DFT results

Q: What does r2SCAN give for cubic LiMn3N (Pm-3m)?
A: The magnetic moment per formula unit is 0.00 μB.